Compound  Theory  Ni spin magnetic moment ms [μ_B]
C16 Zr2Ni  r2SCAN+rVV10  0.00